Task: estimate the DFT (r2SCAN) result for monoclinic Pd₄Au₃Bi₂ [#12].
Answer: g(EF) 0.40 per eV per atom

Q: What does DFT (r2SCAN) give for monoclinic Ni₄IrSn [#12]?
A: The g(EF) is 0.75 per eV per atom.

Task: estimate the DFT (r2SCAN) result for YPd2Ga4 [Pnma].
Answer: g(EF) 0.33 per eV per atom

Task: estimate the DFT (r2SCAN) result for tetragonal Mn₂Fe₂Co₂GaAl [#115].
Answer: g(EF) 0.59 per eV per atom

Task: estimate the DFT (r2SCAN) result for tetragonal MgMoNi₆ [#123].
Answer: g(EF) 0.24 per eV per atom

Q: What does DFT (r2SCAN) give for tetragonal MoCrAl [#107]?
A: The g(EF) is 0.24 per eV per atom.

Q: What does DFT (r2SCAN) give for tetragonal Zr₄Ru₅Al [#123]?
A: The g(EF) is 0.23 per eV per atom.

Task: estimate the DFT (r2SCAN) result for Mn3Co20B6 [Fm-3m].
Answer: g(EF) 0.75 per eV per atom

Q: What does DFT (r2SCAN) give for orthorhombic Ba₄Pd₃Ag [#25]?
A: The g(EF) is 0.42 per eV per atom.

Q: What does DFT (r2SCAN) give for triclinic NaEuP₂S₆ [#2]?
A: The g(EF) is 0.55 per eV per atom.

Task: estimate the DFT (r2SCAN) result for tetragonal Fe₃CoRh₁₂ [#123].
Answer: g(EF) 0.79 per eV per atom

Task: estimate the DFT (r2SCAN) result for monoclinic Ca₂MgCu₂ [#15].
Answer: g(EF) 0.53 per eV per atom

Task: estimate the DFT (r2SCAN) result for monoclinic La₂RhAgGa [#11].
Answer: g(EF) 0.76 per eV per atom

Q: What does DFT (r2SCAN) give for tetragonal YTa₂Fe₃ [#123]?
A: The g(EF) is 0.43 per eV per atom.

Task: estimate the DFT (r2SCAN) result for orthorhombic Mg₁₁Ni₄Sn₉ [#65].
Answer: g(EF) 0.38 per eV per atom

Q: What does DFT (r2SCAN) give for rhombohedral cobalt(III) selenide (Co₂Se₃) [#167]?
A: The g(EF) is 0.21 per eV per atom.

Task: estimate the DFT (r2SCAN) result for orthorhombic LaCoZr₂N₄ [#63].
Answer: g(EF) 0.17 per eV per atom

Q: What does DFT (r2SCAN) give for monoclinic Cu₁₀In₇ [#12]?
A: The g(EF) is 0.22 per eV per atom.

Task: estimate the DFT (r2SCAN) result for tetragonal Ta₄WMo₅ [#123].
Answer: g(EF) 0.47 per eV per atom

Task: estimate the DFT (r2SCAN) result for orthorhombic LuAl [#57].
Answer: g(EF) 0.71 per eV per atom

Q: What does DFT (r2SCAN) give for Ta2MnCo9 [P4/mmm]?
A: The g(EF) is 0.71 per eV per atom.

Q: What does DFT (r2SCAN) give for hexagonal LaPdIn [#189]?
A: The g(EF) is 0.91 per eV per atom.

Task: estimate the DFT (r2SCAN) result for hexagonal Sc₃Zn [#194].
Answer: g(EF) 0.78 per eV per atom

Q: What does DFT (r2SCAN) give for cubic Mn₂Al₃ [#213]?
A: The g(EF) is 0.42 per eV per atom.